Simulation summary

r2SCAN meta-GGA run on CuGaOS (P21/c) finished: median of the energy distribution of optical transitions = 5.409 eV
HLE17 run on 2H-WTe2 (P6_3/mmc, hexagonal) finished: median of the energy distribution of optical transitions = 3.185 eV
r2SCAN meta-GGA run on Zn2Cd2SSe3 (P-42_1m, tetragonal), using the Mg2Zn2SSe3 cell parameters finished: median of the energy distribution of optical transitions = 6.021 eV
r²SCAN+D3(BJ) run on MoS2 (P-6m2, hexagonal) finished: median of the energy distribution of optical transitions = 4.232 eV
r2SCAN meta-GGA run on MgGa2HfN4 (P2/m, monoclinic) finished: median of the energy distribution of optical transitions = 7.046 eV
HLE17 run on chalcopyrite CdGeP2 (I-42d, tetragonal), biaxial ε∥ = +1.6%, (110) plane finished: median of the energy distribution of optical transitions = 4.101 eV
HSE06+BSE run on HgCd7S6Se2 (P3m1, trigonal) finished: median of the energy distribution of optical transitions = 4.519 eV
DFT (PBEsol) run on CdTiSi2O7 (C2), on the lattice of CdZrSi2O7 finished: median of the energy distribution of optical transitions = 7.199 eV
r2SCAN meta-GGA run on Sr2AlTaO6 (P4/mmm, tetragonal), P4/mmm ordering, 33% unlike pairs finished: median of the energy distribution of optical transitions = 9.482 eV, energy per atom referenced to the Fm-3m atomic arrangement = 59.96 meV/atom
HSE06 hybrid DFT run on LiGaS2 (I-42d, tetragonal) finished: median of the energy distribution of optical transitions = 7.933 eV